* Cs2CdCr4O14·2H2O [#2]: r2SCAN meta-GGA α_h 10.5, mean energy of the longitudinal polar phonons 31 meV
* K2PbP4O12 [#82]: r2SCAN meta-GGA α_h 7.42, mean energy of the longitudinal polar phonons 39 meV